{"compound": "Cu₂HgIn₂S₅", "space_group": "#20", "method": "r²SCAN", "volume of the conventional unit cell [Å³]": 884.4, "number of formula units Z": 4, "volume per atom [Å³]": 22.11}
{"compound": "Heusler Co₂MnGe", "method": "optB86b-vdW", "volume of the conventional unit cell [Å³]": 184.2, "number of formula units Z": 4}
{"compound": "HfSnO4", "space_group": "P2/c", "method": "r²SCAN", "volume of the conventional unit cell [Å³]": 144.6, "number of atoms in the cell": 12}
{"compound": "W2RuB2", "space_group": "P4/mbm", "method": "SevenNet-0 (machine-learned potential)", "volume of the conventional unit cell (10 atoms) [Å³]": 113.4}